Simulation summary

crystal; space group; system; method; remark; result
trigonal AgAsTeO6; P-31c, No. 163; Sb(Te) center, reservoirs: phases into which the host would decompose; r2SCAN with HSE06 band edges; further charges may be stable; formation energy at the VBM for charge state -1 1.79 eV
chalcopyrite ZnSiAs2; I-42d, No. 122; As(Zn) center, in the growth limit that most favours this defect; r2SCAN with HSE06 band edges; -; formation energy at the VBM for charge state -3 7.05 eV
cubic diamond (C); -; Ni(i) center, in the growth limit that most favours this defect; r2SCAN with HSE06 band edges; further charges may be stable; "formation energy at the VBM for charge state +2 13.93 eV; formation energy at the VBM for charge state +1 13.72 eV"
monoclinic ZrO2; P21/c; interstitial Cu, in the growth that favours it most; r2SCAN with HSE06 band edges; further charges may be stable; "formation energy at the VBM for charge state +3 -3.95 eV; formation energy at the VBM for charge state +2 -2.84 eV; formation energy at the VBM for charge state +1 -0.47 eV; formation energy at the VBM for charge state 0 4.14 eV; formation energy at the VBM for charge state -1 8.53 eV"
Cd4BeSe5; I-4; N on Se's site, site 8g at 0.09 0.82 0.78, in the growth that favours it most; r2SCAN+rVV10 with HSE06 band edges; further charges may be stable; "formation energy at the VBM for charge state +1 3.79 eV; formation energy at the VBM for charge state -1 4.06 eV"
MgInAlTe4; I-4; Li on Mg's site, in the growth that favours it most; r2SCAN+rVV10 with HSE06 band edges; further charges may be stable; "formation energy at the VBM for charge state 0 0.88 eV; formation energy at the VBM for charge state -1 1.23 eV"
orthorhombic RbCu2VS4; Ama2, No. 40; v(Rb) center, in the growth limit that most favours this defect; r2SCAN with HSE06 band edges; further charges may be stable; formation energy at the VBM for charge state -1 1.28 eV
triclinic Ge7Si25; P1, No. 1; P(Ge) center, 1a site (0.87, 0.37, 0.75), most favorable growth conditions for the defect; r2SCAN with HSE06 band edges; -; "formation energy at the VBM for charge state +1 -0.18 eV; formation energy at the VBM for charge state 0 0.85 eV"
monoclinic B4C; Cm, No. 8; Cl(C) center, 2a site (0.57, 0, 0.92), most favorable growth conditions for the defect; r2SCAN with HSE06 band edges; further charges may be stable; "formation energy at the VBM for charge state +3 3.78 eV; formation energy at the VBM for charge state +2 4.45 eV; formation energy at the VBM for charge state +1 5.75 eV; formation energy at the VBM for charge state 0 7.96 eV; formation energy at the VBM for charge state -1 11.19 eV; formation energy at the VBM for charge state -2 14.26 eV"
ReO3-type UO3; -; V(O) center, reservoirs: phases into which the host would decompose; r2SCAN with HSE06 band edges; "further charges may be stable; The perfect crystal gains by a distortion that a defect or a carrier set off in another calculation, so it is probably unstable at 0 K, and these numbers are for the undistorted form"; "formation energy at the VBM for charge state +2 -1.91 eV; formation energy at the VBM for charge state +1 -0.02 eV; formation energy at the VBM for charge state 0 2.58 eV"
monoclinic Sr2TaN3; C2/c, No. 15; S(N) center, Wyckoff position 8f (0.17, 0.34, 0.37), at the chemical potential limit most favorable to the defect; r2SCAN with HSE06 band edges; -; "formation energy at the VBM for charge state 0 2.16 eV; formation energy at the VBM for charge state -1 5.11 eV; formation energy at the VBM for charge state -2 8.42 eV"
tetragonal AgCd2InSe4; I-42m, No. 121; Mg(In) center, in the growth limit that most favours this defect; r2SCAN+rVV10 with HSE06 band edges; -; "formation energy at the VBM for charge state +1 1.79 eV; formation energy at the VBM for charge state 0 1.12 eV; formation energy at the VBM for charge state -1 1.19 eV"